DFT results

At the r2SCAN level, La3Mg2Pd4 (#12) shows a bare intraband plasma frequency ħω_p of 3.19 eV, a lowest unscreened intraband plasma energy over electric-field directions of 2.89 eV, a ħω of the lowest plasmon of 10.64 eV, a −ε1/ε2 at 633 nm of 0.30, a solar-weighted absorptance of an optically thick sample of 41 % and a visible light transmittance of a 10 nm film of 36 %.